r2SCAN run on MoTl4O5 (I-4) finished: conventional cell volume = 450.6 Å³, number of atoms in the cell = 20
PBEsol run on GaTa3 (Pm-3n) finished: conventional cell volume (8 atoms) = 135.9 Å³